DFT results

Formula & Space group & Functional & Result \\
\hline
DyCo3B2 & P6/mmm & PET-OMat-S (machine-learned potential) & cell volume V (Z = 1) 65.06 Å³; volume per atom 10.84 Å³ \\
Cu1 Ga2 Rh1 S5 & Cmcm, orthorhombic & r2SCAN+rVV10 & cell volume (36 atoms) 700.6 Å³ \\